Calculations on TiHfPb2O6 in P4mm with Meep, on r²SCAN with the gap of HSE06 yield an efficiency of one zone of a flat lens at a wavelength of 532 nm of 57 %.